crystal, space group, method, magnetic moment per formula unit [μB]
CuNiCoSnS4, P2, r2SCAN+rVV10, 0.00